- rhombohedral Bi10Te3 [R-3m]: Boltzmann equation in the hybrid HSE06+D3 (remark: without scattering by electrons; metallic, and in good metals electrons carry most of the heat; the lattice part leaves out scattering by electrons, so may be too high) lattice thermal conductivity anisotropy κ_max/κ_min at 300 K (HSE06) 1.37, HSE06 lattice thermal conductivity along the least conductive direction at 300 K 1.83 W/(m K), average κL at 300 K (HSE06, BTE) 2.28 W/(m K)